Simulation summary

## tetragonal Pt-Ga-Sn compound Pt₁₂Ga₃Sn [No. 123]
r2SCAN results
volume-normalised absorption cross-section of a small spherical particle in water over 400–700 nm: 9.2 μm²/μm³
volume-normalised absorption cross-section of a small spherical particle in water over 700–1350 nm: 2.3 μm²/μm³

## orthorhombic Ba-Cu-In compound Ba₄Cu₃In [No. 25]
r2SCAN results
volume-normalised absorption cross-section of a small spherical particle in water over 400–700 nm: 31 μm²/μm³
volume-normalised absorption cross-section of a small spherical particle in water over 700–1350 nm: 6.9 μm²/μm³

## orthorhombic Cu-Au-In compound Cu₈Au₄In [No. 25]
r2SCAN results
volume-normalised absorption cross-section of a small spherical particle in water over 400–700 nm: 23 μm²/μm³
volume-normalised absorption cross-section of a small spherical particle in water over 700–1350 nm: 3.4 μm²/μm³

## tetragonal Y-Zn-Bi compound Y₂ZnBi₄ [No. 115]
r²SCAN+rVV10 results
volume-normalised absorption cross-section of a small spherical particle in water over 400–700 nm: 13 μm²/μm³
volume-normalised absorption cross-section of a small spherical particle in water over 700–1350 nm: 6.4 μm²/μm³

## tetragonal Sr-Pt-Au-Sn compound Sr₂PtAu₃Sn₄ [No. 115]
r2SCAN results
volume-normalised absorption cross-section of a small spherical particle in water over 400–700 nm: 23 μm²/μm³
volume-normalised absorption cross-section of a small spherical particle in water over 700–1350 nm: 6.0 μm²/μm³

## tetragonal VNi₁₅Si₄ (vanadium nickel silicide) [No. 123]
r2SCAN results
volume-normalised absorption cross-section of a small spherical particle in water over 400–700 nm: 14 μm²/μm³
volume-normalised absorption cross-section of a small spherical particle in water over 700–1350 nm: 2.4 μm²/μm³

## orthorhombic Pt-Ga-Al compound Pt₈GaAl₂ [No. 71]
r2SCAN results
volume-normalised absorption cross-section of a small spherical particle in water over 400–700 nm: 15 μm²/μm³
volume-normalised absorption cross-section of a small spherical particle in water over 700–1350 nm: 4.4 μm²/μm³

## orthorhombic Ni-Cu-Al compound Ni₆CuAl₅ [No. 71]
r2SCAN results
volume-normalised absorption cross-section of a small spherical particle in water over 400–700 nm: 24 μm²/μm³
volume-normalised absorption cross-section of a small spherical particle in water over 700–1350 nm: 7.8 μm²/μm³